Calculated properties

Calculations on CaAlSiN3 (Cc) with HSE06+D3 yield a cell volume V of 272.6 Å³, a number of formula units Z of 4 and a volume per atom of 11.36 Å³.
With DFT-PBE, we obtain for ZnLiCsCl4 (I-4) a cell volume V (14 atoms) of 469.0 Å³.
Calculations on HgZn3 (Pm-3m) with DFT-r2SCAN yield a cell volume V (4 atoms) of 66.12 Å³.
With TPSS, we obtain for Ag2O3 (Pn-3m) a cell volume V of 128.9 Å³, a number of formula units Z of 2 and a volume per atom of 12.89 Å³.
With DFT-r2SCAN, we obtain for Sn3GaAg (C2/m) a cell volume V (Z = 4) of 512.0 Å³.
Calculations on Sn3NaK3Se8 (P4/nbm) with optB86b-vdW yield a cell volume V (30 atoms) of 903.3 Å³.
With DFT-PBEsol, we obtain for MgBe3Te4 (P-43m) a cell volume V of 197.7 Å³ and a number of atoms in the cell of 8.
Calculations on CsOH (Cmc21) with MACE-MPA-0 (a learned potential that was trained on PBE), at its own relaxed structure and not DFT's yield a cell volume V of 244.2 Å³ and a number of formula units Z of 4.
With MACE-MPA-0+D3(BJ) (machine-learned potential), we obtain for Al2Ga4P3Sb3 (Pmm2) a cell volume V (12 atoms) of 288.3 Å³ and a volume per atom of 24.03 Å³.
Calculations on Be7Cu2Te8 (P-4m2) with DFT-r2SCAN yield a cell volume V (Z = 1) of 373.8 Å³.
With DFT-PBE, we obtain for Cd3Mg2SeTe4 (R3m) a cell volume V (hexagonal axes) of 1023 Å³ and a number of formula units Z of 3.
With DFT-r2SCAN, we obtain for Ru2Mg2P (P4/mbm) a cell volume V of 156.4 Å³, a number of atoms in the cell of 10 and a volume per atom of 15.64 Å³.
With DFT-r2SCAN, we obtain for Ag2SnSbTe4 (P2/m) a cell volume V (Z = 1) of 224.1 Å³.
Calculations on Pd5Al (P4/mmm) with DFT-r2SCAN yield a cell volume V (6 atoms) of 87.83 Å³.
Calculations on Ir2HfY (P4/mmm) with rev-vdW-DF2 yield a cell volume V of 74.39 Å³ and a number of formula units Z of 1.
Calculations on Pb2Cs2Br3I3 (Pmmm) with DFT-r2SCAN yield a cell volume V of 464.5 Å³ and a number of atoms in the cell of 10.
Calculations on AlPtCaBa (R3m) with r²SCAN+rVV10 yield a cell volume V (hexagonal axes, Z = 3) of 392.3 Å³.
With DFT-r2SCAN, we obtain for Ca6MgHg2 (I4/mcm) a cell volume V of 1209 Å³, a number of atoms in the cell of 36 and a volume per atom of 33.58 Å³.
Calculations on Ga2Cu2Te3Se (C2) with DFT-HSE06 yield a cell volume V of 419.2 Å³, a number of atoms in the cell of 16 and a volume per atom of 26.20 Å³.
Calculations on V2Zr2HfN5 (R-3m) with DFT-PBEsol yield a cell volume V (hexagonal axes) of 311.8 Å³ and a number of formula units Z of 3.
Calculations on CuNb (P63/mmc) with DFT-r2SCAN yield a cell volume V (4 atoms) of 65.27 Å³.
With DFT-r2SCAN, we obtain for In2Mg3BiPbTlO12 (R3) a cell volume V (hexagonal axes) of 737.4 Å³ and a number of atoms in the cell of 60.
Calculations on LaIrAs (I41md) with DFT-HSE06 yield a cell volume V of 262.8 Å³ and a number of atoms in the cell of 12.
With SevenNet-0 (machine-learned potential), we obtain for CdCa2O2I2 (C2/m) a cell volume V of 348.4 Å³ and a number of atoms in the cell of 14.